CdAlGaSe3Te in P1, #1 by r2SCAN meta-GGA → first-shell Ga bond distance (max.) 2.612 Å